compound; space group; method; maximum r_ij^S [pm/V]; max. n³r^S/ε (ε parallel to the field) [pm/V]; n³r^S in the optimum orientation [pm/V]
Cd2Se3TeZn2; C2; at 0 K, r2SCAN; 4.37; 7.72; 79.8